First-principles data

According to DFT-r2SCAN, BaSiH₆ [R3̄m] has a convex hull distance ΔE_hull of 12 meV per atom, a cohesion energy of 2.90 eV atom⁻¹ and a density of 3.31 g/cm³.
According to HSE06 with spin–orbit coupling, p-type conduction in C₁₀H₁₀LiNO₃ [C2] (remark: The holes are so heavy that they may hop rather than move in bands, which the calculation assumes) has a peak τ-scaled power factor σS²/τ at room temperature of 2.6 ×10¹⁰ W/(m K² s), a peak τ-scaled power factor σS²/τ at 600 K of 2.9 ×10¹⁰ W/(m K² s) and a peak τ-scaled power factor σS²/τ at 900 K of 2.6 ×10¹⁰ W/(m K² s).
According to DFT-r2SCAN, Ca₂CuIn₆Sn₂ [P4/mmm] has an occupation n_3d per Cu atom of 9.7, a copper 3d band centre (filled states only, Fermi level at zero) of -3.56 eV, an occupation n_5s per In atom of 1.3, an indium 5s band centre (filled states only, Fermi level at zero) of -5.24 eV, an occupation n_5p per In atom of 2.1 and an indium 5p band centre (filled states only, Fermi level at zero) of -3.22 eV.
At the DFT-r2SCAN level, ZrCu [Pnma] shows a worst-axis ρ_0λ of 28.4 ×10⁻¹⁶ Ω m².